Calculated properties

crystal	space group	theory	Fermi-level density of states [per eV per atom]
Np2ThF11	Ibam	r2SCAN+U	0.37
PtRh2CoLa6	R3	r2SCAN	0.71
Sr4In3Ga	Pmm2	r2SCAN	0.52
Fe2La2Ge2N	C2/m	r2SCAN	0.38
CeCuGe2	Cmcm	r2SCAN	0.42
BaNiIr2	R-3m	r2SCAN	0.59
InAg2Ca2	C2/c	r2SCAN	0.52
Al2GaAgLa	Imm2	r2SCAN	0.27
Cu9BaSi4	I4/mcm	r2SCAN	0.16
ordered In0.7Ga0.3	P-1	r2SCAN	0.36
ScZrTe4	P2/m	r2SCAN+rVV10	0.36
cubic perovskite strontium nickelate	-	r2SCAN+U	0.48
Ga2CuPd2La	Cmmm	r2SCAN	0.64
Sc4Co2CuZn	R-3m	r2SCAN	0.62
PdNi	Pmma	r2SCAN	1.01
CuRu2Sc3	Cmmm	r2SCAN	0.41
Y5Si2Te2	Cmce	r2SCAN+rVV10	0.62
GaZn3Au6	P2_1/m	r2SCAN	0.26
Zr6In2H	Fm-3m	r2SCAN	0.43
Zn2Cu8Mn	P-1	r2SCAN	0.27
Rh2NiMg6	P4_2/mnm	r2SCAN	0.49
RuGdB2	Pnma	r2SCAN	0.57
Sn3Pd2RhSc3	P-62m	r2SCAN	0.29
La2Cu3Si	Fmmm	r2SCAN	0.65